tetragonal Mg5Cu (P4/mmm) by DFT-r2SCAN => formation energy per atom -0.01 eV atom⁻¹
monoclinic BaSr2CaIr4 (Pm), 1/1 superlattice by mBEEF (remark: doubtful: it includes the strain energy of another functional's geometry) => formation energy per atom -0.22 eV atom⁻¹
triclinic La4Ti5Te3O24 (P1) by DFT-r2SCAN => formation energy per atom -2.84 eV atom⁻¹
triclinic LaAl4Si3 (P-1) by DFT-r2SCAN => formation energy per atom -0.20 eV atom⁻¹
Al4BNAs4 (R3m) by PBEsol+D3(BJ) (remark: doubtful: it includes the strain energy of another functional's geometry) => formation energy per atom -0.21 eV atom⁻¹
C14 Nb2Co3Si by MACE-MPA-0 (machine-learned potential) => formation energy per atom -0.47 eV atom⁻¹
trigonal Li7MgMn6Se7Br7 (P3) by r2SCAN+U+rVV10 => formation energy per atom -1.31 eV atom⁻¹
tetragonal Rh2RuO6 (P42/mnm) by DFT-r2SCAN => formation energy per atom -1.06 eV atom⁻¹
antiperovskite rubidium auride oxide (Pm-3m) by DFT-r2SCAN => formation energy per atom -0.75 eV atom⁻¹
orthorhombic MgInGaO4 (Imma) by DFT-r2SCAN => formation energy per atom -2.24 eV atom⁻¹
cubic Na2CdF6 (Fm-3m) by WC => formation energy per atom -1.72 eV atom⁻¹
Rb3K2SrBr6 (C2/m) by r2SCAN+rVV10 => formation energy per atom -1.89 eV atom⁻¹
Ag3SbS2Se2 (C2) by DFT-r2SCAN => formation energy per atom -0.18 eV atom⁻¹
monoclinic Cu2HgBr6 (C2/c) by r2SCAN+U+rVV10 => formation energy per atom -0.41 eV atom⁻¹
PbCo3(P2O7)2 (P21/c) by r2SCAN+U => formation energy per atom -2.17 eV atom⁻¹
K3YPu2O9 (P-3m1) by DFT-r2SCAN => formation energy per atom -2.73 eV atom⁻¹
monoclinic LiCr3O8 (C2/m) by r2SCAN+U => formation energy per atom -1.92 eV atom⁻¹
rhombohedral Cr2InTaO6 (R3) by DFT-r2SCAN => formation energy per atom -2.19 eV atom⁻¹
rhombohedral Ta2V3Ni (R-3m) by r2SCAN+rVV10 => formation energy per atom -0.16 eV atom⁻¹
monoclinic In2Al2PSb3 (Cm) by DFT (LDA) (remark: doubtful: it includes the strain energy of another functional's geometry) => formation energy per atom -0.18 eV atom⁻¹
Hf2CrN3 (Immm) by MACE-MPA-0 (machine-learned potential) => formation energy per atom -1.33 eV atom⁻¹
orthorhombic Tl2CrFCl3 (Immm) by r2SCAN+rVV10 (remark: doubtful: it includes the strain energy of another functional's geometry) => formation energy per atom -1.58 eV atom⁻¹
LaAgCdP2 (P3m1) by DFT-r2SCAN => formation energy per atom -0.83 eV atom⁻¹
KB3O5 (P21/c) by SCAN => formation energy per atom -2.62 eV atom⁻¹ [expt.: K2B6O10 (phase not stated): formation enthalpy -1107.4 kcal/mol, or -2.6679 eV/atom (polycrystal, 298 K, solution calorimetry)]
tetragonal Sr2NiTaO6 (I4/m) by r2SCAN+U => formation energy per atom -2.79 eV atom⁻¹
HfTiZnN (P2/m), 1 + 1 superlattice by MS0 (remark: doubtful: it includes the strain energy of another functional's geometry) => formation energy per atom -1.01 eV atom⁻¹
trigonal Fe6O (P-31m) by vdW-DF-cx => formation energy per atom -0.14 eV atom⁻¹
monoclinic NbMoS4 (Cm), atomically thin sheet, layer count 1 by rev-vdW-DF2 => formation energy per atom -1.03 eV atom⁻¹
rhombohedral KScS2 (R-3m) by SOGGA => formation energy per atom -1.76 eV atom⁻¹
trigonal W3MoAl2C2 (P3m1) by PET-OMAD-S (machine-learned potential) => formation energy per atom -0.06 eV atom⁻¹
cubic ScAu2Zn (Fm-3m) by r2SCAN+D3(BJ)-ATM+SOC => formation energy per atom -0.67 eV atom⁻¹
Ca2CoRu3B4 (P-4m2) by DFT-r2SCAN => formation energy per atom -0.38 eV atom⁻¹